First-principles data

compound & symmetry & method & tensile strain at the peak stress [%] & ideal tensile strength along c [GPa] \\
\hline
Ta2Ga & I4/mcm & DFT (r2SCAN) & 20 & 24.2 \\